CuFeHf4 (space group No. 123)
functional: r2SCAN
occupation n_5d per Hf atom: 3.1
band center ε_5d − EF of occupied Hf states: -1.69 eV
occupation n_3d per Fe atom: 6.9
band center ε_3d − EF of occupied Fe states: -1.47 eV
occupation n_3d per Cu atom: 9.7
band center ε_3d − EF of occupied Cu states: -3.44 eV